Computed values

## Bi₂Sr₂O₅ (#11), point defect V_{Bi}, site multiplicity 2, Wyckoff letter e, coordinates 0.62 0.25 0.04
hybrid DFT (HSE06) results
(−/3−) defect level above the top of the valence band: 2.98 eV
(−/3−) defect level below the bottom of the conduction band: 0.23 eV

## YAlI4 (C2/m), on the lattice of YGaI4
DFT (LDA) results
lowest zone-center optical phonon frequency (negative if imaginary): 35.67 cm^-1

## MoAs₂ (molybdenum diarsenide) (#12)
DFT (r2SCAN) results
ħω_p: 2.8 eV
root mean square electron velocity on the Fermi surface: 0.40 ×10⁶ m/s
D(E_F) including both spins: 0.31 per eV per atom
electron–phonon coupling constant λ: 0.44
transport electron-phonon coupling constant: 0.43
λ_tr-weighted median phonon energy: 19 meV

## 1T-niobium disulphide
HSE06+D3(BJ) results
N(E) within ~0.4 eV of E_F: 0.396 states/eV per atom